Q: What does DFT-r2SCAN give for Al6ON3 in P3m1?
A: The cell volume V (Z = 8) is 943.2 Å³.